Compound  Space group  Functional  n(589 nm) at 17° from c  Real part of the refractive index at 589 nm with the electric field 17° off the a axis  b-axis refractive index at 589 nm
TiMgNaCl$_6$  #15  r2SCAN+U shifted to the HSE06 gap  1.76  1.79  1.81